Simulation summary

YAu<sub>2</sub>In<sub>3</sub> (space group Pmc2<sub>1</sub>, #26) was studied in DFT (r2SCAN), where its principal EFG component V<sub>zz</sub> at the Y site equals 3.99 ×10²¹ V/m² and its Y quadrupolar asymmetry parameter η<sub>Q</sub> equals 0.37.
Within DFT (r2SCAN), W3Mn20C6 (space group R-3m) is found to have a principal EFG component V<sub>zz</sub> at the C site of 0.58 ×10²¹ V/m² and a C quadrupolar asymmetry parameter η<sub>Q</sub> of 0.77.